Calculated properties

We ran r²SCAN on a (11-20)-oriented In6Sn surface [R-3] and found that its surface energy σ is 0.34 J m-2.

We ran r²SCAN on a (120)-oriented Si2ON2 surface [Aea2] and found that its surface energy σ is 2.58 J m-2.

We ran r2SCAN+rVV10 on a (110)-oriented CuHg2InS4 surface [Pmn2_1] and found that its surface energy σ is 0.36 J m-2.

We ran r2SCAN+SOC on the (100) surface of LaCu2GaGe [P4/nmm] (6.3 Å film) (remark: doubtful: it includes the strain energy of another functional's geometry) and found that its surface energy σ is 1.37 J m-2.